Simulation summary

Within r2SCAN, tetragonal AgMoPd2 (P4/mmm) is found to have an optical dielectric constant (real part, 633 nm) of -1.4 and a dielectric loss factor ε″ at 633 nm wavelength of 25. N on Te's site in CuGaTeSe (Cc) (in the growth that favours it most) was studied in r2SCAN+rVV10 with HSE06 band edges, where its charge-state 0 formation energy (EF at the VB maximum) equals 2.65 eV and its charge-state -1 formation energy (EF at the VB maximum) equals 2.69 eV. Sr5P2O2 (Pbam) was studied in r2SCAN+rVV10, where its heat of formation equals -2.0 eV atom⁻¹. Within PET-OMat-S (machine-learned potential), tetragonal NaRbSi2Tl2 (P4mm) is found to have a lowest optical phonon frequency at Γ (imaginary shown as negative) of 53.75 1/cm. Mg14FeZn (P-6m2) was studied in r2SCAN, where its density of states at the Fermi level equals 0.46 per eV per atom. monoclinic Ge2IrMg2 (C2/m) was studied in r2SCAN, where its calculated band gap Eg equals 0.0 eV. Within r2SCAN, orthorhombic Ca4RhSr (Immm) is found to have an atomic volume of 38 Å3/atom. Within r2SCAN+rVV10, trigonal Cl3I4Ta3Te (P3m1) is found to have an I 5p orbital occupancy per atom of 5.2, an occupied I 5p band center relative to the valence band maximum of -2.90 eV, a Cl 3p orbital occupancy per atom of 5.2 and an occupied Cl 3p band center relative to the valence band maximum of -5.19 eV. Within HSE06, argyrodite-type Ag7AsS6 is found to have a calculated band gap Eg of 1.5 eV. Within SOGGA, orthorhombic La2MgSn2Zn (Immm) is found to have a heat of formation of -0.6 eV atom⁻¹. La4GeSe2S (Imma) was studied in r2SCAN+rVV10, where its plasma frequency equals 3.62 eV, its rms electron group velocity at EF equals 5.97 ×10⁵ m/s, its ρ0λ product equals 23.2 ×10⁻¹⁶ Ω m², its lowest plasma frequency ωp equals 3.57 eV, its Drude plasma energy (maximum over directions) equals 3.66 eV and its best-axis ρλ equals 22.6 ×10⁻¹⁶ Ω m². HfO4Zr(100) surface (I41md) (outermost layer O, subsurface HfZrO2) was studied in r2SCAN, where its surface formation energy equals 1.2 J/m2. Li3MnO4 (Pmn21) was studied in r2SCAN+U, where its mean vibrational wavenumber of the Li sublattice equals 412 1/cm, its mean vibrational wavenumber of the Mn sublattice equals 360 1/cm and its mean vibrational wavenumber of the O sublattice equals 437 1/cm. RbCd2BO3BrCl (R3) was studied in TASK, where its calculated band gap Eg equals 4.4 eV. Within r2SCAN+rVV10, ScSi (010) [Cmcm] deposited on Al (100) [Fm-3m] is found to have a work of separation of 1.81 J/m2, a shortest nearest-neighbor distance across the interface of 2.64 Å and a contact potential Vc of -1.70 eV. Within PBEsol+U+D3(BJ), a (11-20) film of GdPPt (about 10 Å thick) is found to have an E_vac − EF of 4.1 eV.